β-CsBiS2 by r2SCAN+rVV10 → single-crystal elastic constant C11 26.3 GPa, single-crystal elastic constant C12 16.4 GPa, single-crystal elastic constant C13 10.0 GPa, single-crystal elastic constant C22 46.4 GPa, single-crystal elastic constant C23 18.5 GPa, single-crystal elastic constant C33 45.5 GPa
HfTiN (Pmn2_1) by r2SCAN → single-crystal elastic constant C11 425 GPa, single-crystal elastic constant C12 133 GPa, single-crystal elastic constant C13 78.6 GPa, single-crystal elastic constant C22 299 GPa, single-crystal elastic constant C23 191 GPa, single-crystal elastic constant C33 296 GPa